First-principles data

* tetragonal LaAuZn2In (I-4m2, #119): DFT (r2SCAN) cell volume (10 atoms) 214.1 Å³
* ScIn2SiS2 (C2/c): DFT (PBEsol) cell volume (24 atoms) 510.1 Å³